Calculations on C26H18Cl6N2O2 (P-1) with r²SCAN+rVV10 yield an average net Bader charge per C atom of 0.17 e, an average net Bader charge per H atom of 0.09 e, an average net Bader charge per O atom of -1.14 e, an average net Bader charge per N atom of -1.27 e and an average net Bader charge per Cl atom of -0.19 e.
With r²SCAN+U, we obtain for Mg3Cr4(PO4)6 (P-1) an average net Bader charge per Mg atom of 1.78 e, an average net Bader charge per Cr atom of 1.98 e, an average net Bader charge per P atom of 3.90 e and an average net Bader charge per O atom of -1.53 e.
With r2SCAN, we obtain for Ca3Au2Ge (Cmmm) an average net Bader charge per Ca atom of 1.38 e, an average net Bader charge per Au atom of -1.34 e and an average net Bader charge per Ge atom of -1.44 e.
Calculations on NaZnAlF6 (P-31c) with r2SCAN yield an average net Bader charge per Na atom of 0.92 e, an average net Bader charge per Zn atom of 1.52 e, an average net Bader charge per Al atom of 2.63 e and an average net Bader charge per F atom of -0.85 e.
Calculations on Cs2CaNb6Cl18 (R-3) with r²SCAN+rVV10 yield an average net Bader charge per Cs atom of 0.88 e, an average net Bader charge per Ca atom of 1.62 e, an average net Bader charge per Nb atom of 1.39 e and an average net Bader charge per Cl atom of -0.65 e.
With r2SCAN, we obtain for La2Co2In (Immm) an average net Bader charge per La atom of 1.19 e, an average net Bader charge per Co atom of -0.83 e and an average net Bader charge per In atom of -0.73 e.
Calculations on Nb2Mo3 (P4/mmm) with r2SCAN yield an average net Bader charge per Nb atom of 0.59 e and an average net Bader charge per Mo atom of -0.39 e.
With r2SCAN, we obtain for NbO2 (I41/amd) an average net Bader charge per Nb atom of 2.47 e and an average net Bader charge per O atom of -1.23 e.